DFT results

According to r2SCAN meta-GGA, Ra3CoN3 in No. 176 has a Co spin moment magnitude (with SOC) of 1.80 μ_B and a N spin moment magnitude (with SOC) of 0.21 μ_B.

At the r2SCAN+rVV10 level, Ba3Sn2S7 in No. 14 (at 300 K) shows a median mean free path of heat-carrying phonons of 14 nm, a median group velocity of heat-carrying phonons of 1.9 km/s and a τ_median of heat-conducting phonons of 6.7 ps.

According to PET-OMAD-S+D3(BJ) (machine-learned potential), ZnO (+0.5% uniaxial strain along [1-100]) has a lowest q = 0 optical phonon frequency ν_opt (minus sign if imaginary) of 82.40 1/cm.

According to DFT-LDA, Pt2Pd2Fe5 in C2/m has a magnetic moment of 1.7 μ_B/atom.

According to DFT (PBEsol), In4AlP4Sb in No. 44 (+0.75% uniaxial strain along [010]) has an elastic strain energy of 0.380 meV/atom and an applied uniaxial stress (σ > 0 for tension) of 0.626 GPa.

According to HSE06, as a correction to r2SCAN, the (1 0 0) surface plane of cubic Pb2ScTaO6 (remark: from the mean of two faces 0.4 eV apart; about 1.0 eV more on a face of like energy; the crystal distorts in a learned potential) has a depth of the HSE06 conduction band minimum below the vacuum level of 2.40 eV and a HSE06 ionization potential of the most stable surface of 6.05 eV.

At the r2SCAN+rVV10 with HSE06 band edges level, SnS2 on TiNBr shows a conduction band lineup (top layer measured from the bottom layer) of 0.423 eV.

According to HSE06 hybrid DFT, Ba2Sc2O5 in No. 12 (on the lattice of Sr2Sc2O5) has a calculated bandgap energy of 4.7 eV.